Computed values

Cu2Ti2GeO8 (space group C2/m) / r2SCAN+U / lowest zone-centre optical mode frequency 88 1/cm
Gd3ScO6 (space group P21/c) / r2SCAN / lowest zone-centre optical mode frequency 54 1/cm